Calculated properties

With r2SCAN, we obtain for Al₂Zr₂TeSe (space group P4mm, tetragonal) a unit-cell volume of 132.0 Å³ and a number of atoms in the cell of 6. Calculations on MoIrZn (space group P4mm, tetragonal) with r²SCAN+SOC yield a cell volume of 86.39 Å³, a number of formula units Z of 2 and a volume per atom of 14.40 Å³. With r²SCAN+D3(BJ), we obtain for NbSeSH (space group R3m, rhombohedral) a unit cell volume (hexagonal axes, Z = 3) of 189.5 Å³. Calculations on Ru6Ir (space group P-3m1) with r2SCAN yield a conventional cell volume (14 atoms) of 190.5 Å³ and a volume per atom of 13.61 Å³.